Computed values

compound, symmetry, case, method, result
orthorhombic KCu2NbSe4, "Ama2, No. 40", "Nb(Cu), site 4b, x/a = 0.25, y/b = 0.39, z/c = 0.25", hybrid DFT (HSE06), charge-state transition level (+1/0) referenced to the VBM 0.88 eV; charge-state transition level (+1/0) under the CBM 1.34 eV; charge-state transition level (0/-1) referenced to the VBM 1.92 eV; charge-state transition level (0/-1) under the CBM 0.29 eV
Al2Se3, Cc, "Se vacancy, site 4a at 0.14 0.42 0.36", r2SCAN+rVV10 with HSE06 band edges, charge-state transition level (0/-2) referenced to the VBM 2.69 eV
trigonal YOF, -, Zr(Y), hybrid DFT (HSE06), charge-state transition level (-2/-3) referenced to the VBM 6.62 eV; charge-state transition level (-2/-3) under the CBM 0.02 eV
tetragonal Zn3BeTe4, "I-42m, No. 121", Li(Be), r2SCAN+rVV10 with HSE06 band edges, charge-state transition level (0/-1) referenced to the VBM 0.07 eV; charge-state transition level (0/-1) under the CBM 2.72 eV